AM05 run on Ba2TiSnO6 (P4/mmm, #123) finished: cell volume (Z = 1) = 133.3 Å³, volume per atom = 13.33 Å³
DFT-PBEsol run on ScTi2Co3 (P4/mmm, #123) finished: cell volume = 80.28 Å³, number of formula units Z = 1, volume per atom = 13.38 Å³
DFT-r2SCAN run on Co2NiRu5Ge2Si6 (P1, #1) finished: cell volume (16 atoms) = 201.1 Å³, volume per atom = 12.57 Å³
DFT-r2SCAN run on RbBa2O(PO4) (I4/mcm, #140) finished: cell volume (36 atoms) = 616.0 Å³, volume per atom = 17.11 Å³
B1WC run on ZnY2GeN4 (I-42m, #121) finished: cell volume (Z = 2) = 230.7 Å³
rev-vdW-DF2 run on Bi3SbTe6 (Pm, #6) finished: cell volume (10 atoms) = 343.6 Å³
DFT-PBEsol run on Ga3As2Sb (Pmn21) finished: cell volume (Z = 2) = 294.6 Å³
OFR2 run on Mg2Hf2Pd (I4/mmm, #139) finished: cell volume = 197.8 Å³, number of formula units Z = 2
DFT-HSE06 run on SrPdAs (P-6m2, #187) finished: cell volume = 71.02 Å³, number of formula units Z = 1, volume per atom = 23.67 Å³
r2SCAN+rVV10 run on PaSnCl6 (R-3, #148) finished: cell volume (hexagonal axes, Z = 3) = 710.6 Å³, volume per atom = 29.61 Å³
DFT-r2SCAN run on LaRuRhP2 (P4/nmm, #129) finished: cell volume (Z = 2) = 178.8 Å³
PET-OMat-S (machine-learned potential) run on TiTa2VC3 (R3m) finished: cell volume (hexagonal axes, 21 atoms) = 245.1 Å³
MACE-MPA-0 (machine-learned potential) run on Be2Cr (P63/mmc) finished: cell volume = 105.1 Å³, number of formula units Z = 4
DFT-r2SCAN run on Cu4PdAl5O10 (R-3m, #166) finished: cell volume (hexagonal axes, 60 atoms) = 599.4 Å³
DFT-r2SCAN run on Sr2TcO4 (I4/mmm, #139) finished: cell volume = 195.3 Å³, number of atoms in the cell = 14
PET-OMAD-S+D3(BJ) (machine-learned potential) run on MgBrI (P3m1, #156) finished: cell volume (3 atoms) = 83.83 Å³